Simulation summary

DFT-r2SCAN predicts that HfTaNb (I4mm) has a volume of the unit cell of 116.6 Å³ and a number of formula units Z of 2. DFT (LDA) gives ordered AlP0.5As0.5 (R3m) a unit cell volume (hexagonal axes, 12 atoms) of 252.9 Å³. DFT-PBEsol gives NaPd2Sb (Fm-3m) a unit cell volume (Z = 4) of 271.4 Å³. DFT-r2SCAN gives Na2O2 (Cmce) a cell volume of 203.7 Å³, a number of atoms in the cell of 16 and a volume per atom of 12.73 Å³. N12 gives HfPo (P63/mmc) a unit cell volume of 98.84 Å³ and a number of atoms in the cell of 4. r²SCAN+SOC predicts that BaMgS2 (Pmmn) has a conventional cell volume of 204.1 Å³ and a number of atoms in the cell of 8. DFT-r2SCAN predicts that YB3O6 (Cc) has a volume of the unit cell (Z = 4) of 325.2 Å³. DFT-PBEsol gives Bi3Te2S2 (C2/m) a unit cell volume of 452.9 Å³ and a number of formula units Z of 2. SevenNet-0 (machine-learned potential) predicts that CdSe (P42/mnm) has a unit cell volume of 250.8 Å³, a number of formula units Z of 4 and a volume per atom of 31.35 Å³. DFT-r2SCAN gives AlB2-type MoB2 a cell volume of 26.20 Å³ and a number of formula units Z of 1. DFT-r2SCAN predicts that Hf6N2Te (C2221) has a conventional cell volume (Z = 4) of 634.0 Å³. MACE-MPA-0 (machine-learned potential) gives CrSi (P63/mmc) a conventional cell volume of 69.02 Å³, a number of formula units Z of 2 and a volume per atom of 17.26 Å³. DFT-PBEsol predicts that Pt2GeSi (Pm) has a cell volume V of 248.7 Å³, a number of formula units Z of 4 and a volume per atom of 15.54 Å³. LAK predicts that RbSn2AsBr2 (P-6m2) has a cell volume (6 atoms) of 205.2 Å³. DFT-r2SCAN gives Cu2MgIn2Se5 (Cm) a unit-cell volume (20 atoms) of 498.8 Å³ and a volume per atom of 24.94 Å³. DFT-r2SCAN gives Zn2As2O7 (C2/c) a volume of the conventional unit cell of 1616 Å³, a number of atoms in the cell of 132 and a volume per atom of 12.24 Å³.